Simulation summary

We ran PBEsol+DMFT on BaCrS$_2$ (#129) (+1.5% biaxial strain in the (001) plane) and found that its max. long-lived d moment (PM state) is 3.771 Bohr magnetons and its largest instantaneous d-shell magnetic moment is 3.917 Bohr magnetons.
We ran PBEsol+DMFT on W$_2$Ru$_3$Ir$_3$ (#187) and found that its max. long-lived d moment (PM state) is 0.059 Bohr magnetons, its largest instantaneous d-shell magnetic moment is 1.530 Bohr magnetons and its quasiparticle mass enhancement factor m*/m$_b$ is 1.079.
When YCo2Ge2 (I4/mmm) is calculated with PBEsol+DMFT, the max. long-lived d moment (PM state) is 0.202 Bohr magnetons, the largest instantaneous d-shell magnetic moment is 1.406 Bohr magnetons and the quasiparticle mass enhancement factor m*/m$_b$ is 1.333.
When O substituting for N (site 1 of 7) in Ta3Nb4N7 (Amm2) (7.14% O) is calculated with PBEsol+DMFT, the max. long-lived d moment (PM state) is 0.024 Bohr magnetons and the largest instantaneous d-shell magnetic moment is 1.571 Bohr magnetons.
We ran PBEsol+DMFT on VB$_3$ (#166) and found that its max. long-lived d moment (PM state) is 0.076 Bohr magnetons, its largest instantaneous d-shell magnetic moment is 1.742 Bohr magnetons and its quasiparticle mass enhancement factor m*/m$_b$ is 1.100.
When Co$_8$Al$_3$C (#89) (on the lattice of W8Al3C) is calculated with PBEsol+DMFT, the max. long-lived d moment (PM state) is 1.056 Bohr magnetons, the largest instantaneous d-shell magnetic moment is 1.686 Bohr magnetons and the quasiparticle mass enhancement factor m*/m$_b$ is 3.134.
When Sc$_2$TiZn$_3$(110) surface (#123) (4.6 Å film) is calculated with PBEsol+DMFT, the max. long-lived d moment (PM state) is 0.955 Bohr magnetons, the largest instantaneous d-shell magnetic moment is 1.943 Bohr magnetons and the quasiparticle mass enhancement factor m*/m$_b$ is 1.452.
When Mn$_2$Co$_3$Zn (#164) is calculated with PBEsol+DMFT, the max. long-lived d moment (PM state) is 3.075 Bohr magnetons and the largest instantaneous d-shell magnetic moment is 3.325 Bohr magnetons.
We ran PBEsol+DMFT on LaTaFeSn$_2$ (#67) (1 + 1 superlattice) and found that its max. long-lived d moment (PM state) is 2.414 Bohr magnetons and its largest instantaneous d-shell magnetic moment is 2.645 Bohr magnetons.
We ran PBEsol+DMFT on Na$_3$VSe$_4$ (#71) and found that its max. long-lived d moment (PM state) is 0.097 Bohr magnetons and its largest instantaneous d-shell magnetic moment is 1.710 Bohr magnetons.
We ran PBEsol+DMFT on IrPt$_4$Ni$_3$ (#139) and found that its max. long-lived d moment (PM state) is 0.340 Bohr magnetons, its largest instantaneous d-shell magnetic moment is 1.066 Bohr magnetons and its quasiparticle mass enhancement factor m*/m$_b$ is 1.601.
When ZrCoNiZn (F222) is calculated with PBEsol+DMFT, the max. long-lived d moment (PM state) is 0.274 Bohr magnetons, the largest instantaneous d-shell magnetic moment is 1.421 Bohr magnetons and the quasiparticle mass enhancement factor m*/m$_b$ is 1.357.
When Mn substituting for Li (12-fold site) in Li8PtO6 (R-3) (6.25% Mn) is calculated with PBEsol+DMFT, the max. long-lived d moment (PM state) is 3.891 Bohr magnetons and the largest instantaneous d-shell magnetic moment is 3.970 Bohr magnetons.
We ran PBEsol+DMFT on LaNiCuSi$_2$ (#129) and found that its max. long-lived d moment (PM state) is 0.044 Bohr magnetons, its largest instantaneous d-shell magnetic moment is 0.991 Bohr magnetons and its quasiparticle mass enhancement factor m*/m$_b$ is 1.061.
We ran PBEsol+DMFT on Sr2CuO3 (Immm) and found that its max. long-lived d moment (PM state) is 0.136 Bohr magnetons, its largest instantaneous d-shell magnetic moment is 0.760 Bohr magnetons and its quasiparticle mass enhancement factor m*/m$_b$ is 1.601.
We ran PBEsol+DMFT on In3VO7 (R3m) (-1% biaxial strain in the (0001) plane) and found that its max. long-lived d moment (PM state) is 0.000 Bohr magnetons and its largest instantaneous d-shell magnetic moment is 1.472 Bohr magnetons.
When Na2H2Ni3P2O10 (P-1) is calculated with PBEsol+DMFT, the max. long-lived d moment (PM state) is 1.876 Bohr magnetons and the largest instantaneous d-shell magnetic moment is 1.909 Bohr magnetons.
When a neutral P-on-Ni antisite (11-fold site) in FeNi5P (P4/mmm) (28-atom cell) is calculated with PBEsol+DMFT, the max. long-lived d moment (PM state) is 2.671 Bohr magnetons and the largest instantaneous d-shell magnetic moment is 2.845 Bohr magnetons.
When YRhPtSi2 (Cmme) is calculated with PBEsol+DMFT, the max. long-lived d moment (PM state) is 0.000 Bohr magnetons and the largest instantaneous d-shell magnetic moment is 1.181 Bohr magnetons.
We ran PBEsol+DMFT on FePbSi (#46) (remark: not the ground state) and found that its max. long-lived d moment (PM state) is 1.039 Bohr magnetons, its largest instantaneous d-shell magnetic moment is 1.951 Bohr magnetons and its quasiparticle mass enhancement factor m*/m$_b$ is 2.777.
When the neutral C$_\text{i}$ defect in Ir$_5$Co$_4$ (#139) (27-atom cell) is calculated with PBEsol+DMFT (remark: not the ground state), the max. long-lived d moment (PM state) is 0.573 Bohr magnetons and the largest instantaneous d-shell magnetic moment is 1.591 Bohr magnetons.
When PdAg (#59) is calculated with PBEsol+DMFT, the max. long-lived d moment (PM state) is 0.021 Bohr magnetons, the largest instantaneous d-shell magnetic moment is 0.597 Bohr magnetons and the quasiparticle mass enhancement factor m*/m$_b$ is 1.046.
We ran PBEsol+DMFT on CoS$_2$O$_7$ (#2) and found that its max. long-lived d moment (PM state) is 2.865 Bohr magnetons and its largest instantaneous d-shell magnetic moment is 2.889 Bohr magnetons.
We ran PBEsol+DMFT on LaTiC (Pmmn) and found that its max. long-lived d moment (PM state) is 0.128 Bohr magnetons, its largest instantaneous d-shell magnetic moment is 1.533 Bohr magnetons and its quasiparticle mass enhancement factor m*/m$_b$ is 1.067.